DFT results

r2SCAN+rVV10 with HSE06 band edges predicts that the antifluorite Be2C(111)/cubic InP(111)B interface has a valence offset (film less substrate) of 0.45 eV and a conduction offset (film less substrate) of 0.98 eV. r2SCAN+rVV10 predicts that the (10-1) surface of barium diselenide (BaSe2) in C2/c, no. 15 (Se-terminated, with Ba beneath, from the bulk band edges) has a surface ionization energy of 5.02 eV. r2SCAN+rVV10 predicts that CaLaRh in R-3m, no. 166 has a states at the Fermi level of 0.34 per eV per atom. DFT-r2SCAN predicts that PdV4Se8 in F-43m, no. 216 has an energy of formation of -0.79 eV/atom. DFT-r2SCAN gives Ba3Mg2Zn3 in Cmcm, no. 63 a field gradient Vzz (Mg) of -0.62 ×10²¹ V/m², a field gradient's asymmetry (Mg) of 0.08, a quadrupole coupling size (Mg) of 3.00 MHz and a highest NQR line (Mg) of 0.899 MHz. DFT-r2SCAN gives YbTa2O6 in Pnma, no. 62 (temperature: 300) a lattice thermal conductivity along c at 300 K by the Boltzmann equation in r2SCAN of 5.33 W/(m K). DFT-HSE06 predicts that rocksalt erbium antimonide in Fm-3m, no. 225 has a undoped conductivity over relaxation time (300 K) of 120 ×10¹⁸ per Ω m s, a undoped conductivity over relaxation time (600 K) of 120 ×10¹⁸ per Ω m s and a undoped conductivity over relaxation time (900 K) of 120 ×10¹⁸ per Ω m s. PET-OMat-S (machine-learned potential) predicts that RuNiAl2 in P4/mmm, no. 123 (+2% biaxial strain in the (100) plane) has an energy relative to the unstrained cell of 10.71 meV/atom and a mean in-plane stress, positive in tension of 6.443 GPa.